First-principles data

Formula; Space group; Method; Result
MgZn3F8; Immm; PBEsol; "G_VRH 38.87 GPa; VRH-averaged elastic modulus E 104.1 GPa; Poisson's ratio νH in the Hill approximation 0.338; polycrystalline longitudinal sound velocity 5.947 km/s; isotropic aggregate VS 2.939 km/s"
Pd2RhIn3; P-3m1; SevenNet-0 (machine-learned potential); "G_VRH 18.70 GPa; VRH-averaged elastic modulus E 53.57 GPa; single-crystal elastic constant C11 167.6 GPa; single-crystal elastic constant C12 118.9 GPa; single-crystal elastic constant C13 108.1 GPa; single-crystal elastic constant C33 177.4 GPa"